DFT results

[rigid-ion Morse (force field)] tetragonal SrAl2ZrO6 (P4/mmm, #123): unit cell volume = 101.7 Å³, number of formula units Z = 1
[r2SCAN+rVV10] trigonal Hf2(CN2)N2 (P-3m1, #164): unit cell volume = 85.40 Å³, number of atoms in the cell = 7, volume per atom = 12.20 Å³
[rVV10] triclinic C46H54Si2 (P-1, #2): unit cell volume (Z = 1) = 934.1 Å³
[BEEF-vdW] orthorhombic Ba2Zn4AlGaSn2 (Amm2, #38): unit cell volume = 503.2 Å³, number of formula units Z = 2